Computed values

BiBO3 in P21/c was studied in r2SCAN, where its magnitude of CQ(B) equals 3.04 MHz and its max. NQR freq. (B) equals 1.52 MHz.
Cl8 Cs3 K1 Zn2 in P-3m1, trigonal was studied in r2SCAN+rVV10, where its magnitude of CQ(Zn) equals 10.6 MHz and its max. NQR freq. (Zn) equals 3.19 MHz.
LaFe2Al in Pmma was studied in r2SCAN, where its magnitude of CQ(Al) equals 3.83 MHz and its max. NQR freq. (Al) equals 1.11 MHz.
Cu2 Ni1 S4 Sb1 in I-42m, tetragonal was studied in r2SCAN, where its magnitude of CQ(Ni) equals 28.1 MHz, its max. NQR freq. (Ni) equals 14.1 MHz, its principal EFG component Vzz at the Sb site equals -1.98 ×10²¹ V/m², its Sb-site field-gradient asymmetry parameter equals 0.12, its magnitude of CQ(Sb) equals 26.0 MHz and its max. NQR freq. (Sb) equals 7.78 MHz.
O1 S1 Sr1 Zn1 in P6_3mc, hexagonal was studied in r2SCAN, where its magnitude of CQ(Zn) equals 20.0 MHz, its max. NQR freq. (Zn) equals 6.01 MHz, its principal EFG component Vzz at the O site equals 5.65 ×10²¹ V/m², its O-site field-gradient asymmetry parameter equals 0.00, its magnitude of CQ(O) equals 3.50 MHz and its max. NQR freq. (O) equals 1.05 MHz.
Pt5 Ti1 Zn2 in I4/mmm, tetragonal was studied in r2SCAN, where its magnitude of CQ(Zn) equals 6.24 MHz and its max. NQR freq. (Zn) equals 1.87 MHz.
Within r2SCAN, Bi1 Ni1 Sb1 in Pmn2_1, orthorhombic is found to have a magnitude of CQ(Bi) of 235 MHz, a max. NQR freq. (Bi) of 38.8 MHz, a principal EFG component Vzz at the Sb site of 12.7 ×10²¹ V/m², a Sb-site field-gradient asymmetry parameter of 0.32, a magnitude of CQ(Sb) of 167 MHz and a max. NQR freq. (Sb) of 49.1 MHz.
Within r2SCAN, Co2 Nb1 Ni1 in R-3m, rhombohedral is found to have a magnitude of CQ(Ni) of 9.92 MHz and a max. NQR freq. (Ni) of 5.32 MHz.